DFT results

## HfSiTe (hafnium silicon telluride) (P4/nmm)
PET-MAD-S 1.6 (machine-learned potential) results
unit-cell volume: 135.7 Å³
number of atoms in the cell: 6

## NbV2S6 (Cm)
rVV10 results
unit-cell volume: 336.1 Å³
number of formula units Z: 2

## GeSb3 (R-3m)
HSE06 results
unit-cell volume (hexagonal axes, Z = 6): 680.5 Å³

## ordered Fe2Se0.5S2.5 (C2)
SevenNet-0 (machine-learned potential) results
remark: doubtful: it relaxed to a cell whose proportions differ from the given one's by over 8%
unit-cell volume: 288.4 Å³
number of atoms in the cell: 20
volume per atom: 14.42 Å³

## In4AlP3As2 (I-4m2)
PBEsol results
remark: doubtful: it relaxed to a cell whose proportions differ from the given one's by over 8%
unit-cell volume: 507.9 Å³
number of formula units Z: 2
volume per atom: 25.39 Å³

## Zr4GaO2S (P-6m2)
SevenNet-0 (machine-learned potential) results
unit-cell volume: 127.6 Å³
number of formula units Z: 1

## MnPt2Ni2 (C2/m)
PBEsol results
unit-cell volume: 128.8 Å³
number of atoms in the cell: 10

## Ru3Co3Pt2Ni2 (P4mm)
PBEsol results
unit-cell volume (10 atoms): 121.8 Å³
volume per atom: 12.18 Å³

## SnSiO4 (C2221)
r²SCAN results
unit-cell volume (24 atoms): 386.4 Å³

## U5RuN3 (P4/mmm)
r²SCAN results
unit-cell volume: 150.5 Å³
number of formula units Z: 1

## SrPbAsI (Pmm2)
PBEsol+D3(BJ) results
unit-cell volume (Z = 1): 172.7 Å³

## Be3WN4 (I-42m)
r²SCAN results
unit-cell volume (16 atoms): 143.4 Å³

## BaCuTeF (P4/nmm)
r2SCANh results
unit-cell volume (8 atoms): 184.2 Å³
volume per atom: 23.02 Å³

## scheelite zirconium germanate
rigid-ion Morse (force field) results
unit-cell volume (Z = 4): 252.9 Å³

## La3Au4 (R-3)
r²SCAN results
unit-cell volume (hexagonal axes, Z = 6): 1081 Å³

## YPdSi (Pmmn)
r²SCAN results
unit-cell volume (Z = 8): 450.0 Å³
volume per atom: 18.75 Å³

## LaIr12B6 (R-3m)
r²SCAN results
unit-cell volume (hexagonal axes, 57 atoms): 741.6 Å³

## C7Si5 (Cm)
AM05 results
unit-cell volume (24 atoms): 234.3 Å³
volume per atom: 9.761 Å³

## Ag4Bi (Ccce)
PBE results
unit-cell volume: 440.5 Å³
number of formula units Z: 4

## Cu4O3 (I41/amd)
PBEsol results
unit-cell volume (Z = 4): 328.2 Å³

## EuBi2O4I (P4/mmm)
PBEsol results
unit-cell volume: 146.8 Å³
number of formula units Z: 1

## YAuAl3 (I4mm)
r²SCAN results
unit-cell volume: 193.9 Å³
number of formula units Z: 2
volume per atom: 19.39 Å³

## HfOSe (P4/nmm)
r²SCAN results
unit-cell volume: 87.90 Å³
number of atoms in the cell: 6
volume per atom: 14.65 Å³

## CaHfRh2 (P4/mmm)
r²SCAN results
unit-cell volume: 74.20 Å³
number of atoms in the cell: 4

## Ge3TeSe2 (P3m1)
r2SCAN+rVV10 results
unit-cell volume: 145.7 Å³
number of formula units Z: 1
volume per atom: 24.28 Å³

## BaFeIrAs2 (I-4m2)
r²SCAN results
unit-cell volume: 213.3 Å³
number of atoms in the cell: 10
volume per atom: 21.33 Å³

## KCaCl3 (Pm-3m)
r2SCAN+rVV10 results
unit-cell volume: 150.1 Å³
number of formula units Z: 1

## Cd2Hg4Se3S3 (P1)
PBEsol results
unit-cell volume: 323.2 Å³
number of atoms in the cell: 12

## MoH3F3 (R3m)
MACE-MPA-0+D3(BJ) (machine-learned potential) results
remark: doubtful: it relaxed to a cell whose proportions differ from the given one's by over 8%
unit-cell volume (hexagonal axes, 21 atoms): 197.7 Å³

## AgAlSi3O8 (P-1)
r²SCAN results
unit-cell volume: 339.3 Å³
number of atoms in the cell: 26
volume per atom: 13.05 Å³

## NbZrCN (R3m)
PET-OMat-S (machine-learned potential) results
unit-cell volume (hexagonal axes): 142.5 Å³
number of formula units Z: 3

## Si2GeSn (Pmm2)
r²SCAN results
unit-cell volume (4 atoms): 96.49 Å³